First-principles data

CaLaZnSi3 (space group Fmmm, #69) by r2SCAN meta-GGA -> elastic modulus c11 182 GPa, elastic modulus c12 36.4 GPa, elastic modulus c13 51.1 GPa, elastic modulus c22 111 GPa, elastic modulus c23 39.6 GPa, elastic modulus c33 171 GPa
SrCoTeO5 (space group C2/c, #15) by r2SCAN+U (remark: elastically unstable) -> elastic modulus c44 -12.5 GPa, elastic modulus c55 64.1 GPa, elastic modulus c66 13.8 GPa, elastic modulus c15 60.2 GPa, elastic modulus c25 24.6 GPa, elastic modulus c35 -1.7 GPa
GdNb2O6 (space group P-1, #2) by r2SCAN meta-GGA -> elastic modulus c44 60.3 GPa, elastic modulus c55 51.3 GPa, elastic modulus c66 78.1 GPa, elastic modulus c14 3.1 GPa, elastic modulus c15 -14.4 GPa, elastic modulus c16 18.8 GPa
InSbS (space group C2/m, #12) by r2SCAN+rVV10 -> elastic modulus c11 30.4 GPa, elastic modulus c12 5.6 GPa, elastic modulus c13 10.9 GPa, elastic modulus c22 74.9 GPa, elastic modulus c23 12.9 GPa, elastic modulus c33 26.3 GPa
Cu2GeSe2S (space group Cmc2_1, #36) by r2SCAN meta-GGA -> elastic modulus c44 22.8 GPa, elastic modulus c55 27.8 GPa, elastic modulus c66 31.4 GPa
Zn2Cr5(PO4)6 (space group P-1, #2) by r2SCAN+U -> elastic modulus c24 9.9 GPa, elastic modulus c25 -6.8 GPa, elastic modulus c26 -12.8 GPa, elastic modulus c34 -12.6 GPa, elastic modulus c35 -7.3 GPa, elastic modulus c36 3.0 GPa
Sr6Cr2RuO12 (space group P-1) by r2SCAN+U -> elastic modulus c45 -0.3 GPa, elastic modulus c46 0.8 GPa, elastic modulus c56 -8.6 GPa
Zn2TeSe (space group P-4m2) by r2SCAN+rVV10 -> elastic modulus c11 103 GPa, elastic modulus c12 27.4 GPa, elastic modulus c13 47.6 GPa, elastic modulus c33 81.0 GPa, elastic modulus c44 36.5 GPa, elastic modulus c66 17.2 GPa
YScPdPt (space group Amm2) by r2SCAN meta-GGA -> elastic modulus c44 22.2 GPa, elastic modulus c55 40.8 GPa, elastic modulus c66 45.3 GPa
Dy3SbO3 (space group C2/m) by r2SCAN meta-GGA -> elastic modulus c46 1.9 GPa
MgZn7O8 (space group Cm, #8) by r2SCAN meta-GGA -> elastic modulus c11 212 GPa, elastic modulus c12 111 GPa, elastic modulus c13 111 GPa, elastic modulus c22 208 GPa, elastic modulus c23 126 GPa, elastic modulus c33 208 GPa
Mg3PtIn (space group Pmmn, #59) by r2SCAN meta-GGA -> elastic modulus c11 130 GPa, elastic modulus c12 27.7 GPa, elastic modulus c13 67.7 GPa, elastic modulus c22 92.7 GPa, elastic modulus c23 46.5 GPa, elastic modulus c33 100 GPa
La2Mg4NiPt (space group Amm2, #38) by r2SCAN meta-GGA -> elastic modulus c44 18.2 GPa, elastic modulus c55 34.4 GPa, elastic modulus c66 49.7 GPa
NiAuZn6 (space group P4/mmm, #123) by r2SCAN meta-GGA -> elastic modulus c11 154 GPa, elastic modulus c12 116 GPa, elastic modulus c13 109 GPa, elastic modulus c33 149 GPa, elastic modulus c44 55.3 GPa, elastic modulus c66 65.9 GPa
CH3KO4S (space group P21/c) by r2SCAN+rVV10 -> elastic modulus c44 12.5 GPa, elastic modulus c55 10.4 GPa, elastic modulus c66 9.6 GPa, elastic modulus c15 -2.1 GPa, elastic modulus c25 1.5 GPa, elastic modulus c35 2.9 GPa
Ta2Rh2GaSb (space group I-42d, #122) by r2SCAN meta-GGA -> elastic modulus c11 268 GPa, elastic modulus c12 146 GPa, elastic modulus c13 145 GPa, elastic modulus c33 265 GPa, elastic modulus c44 87.3 GPa, elastic modulus c66 88.7 GPa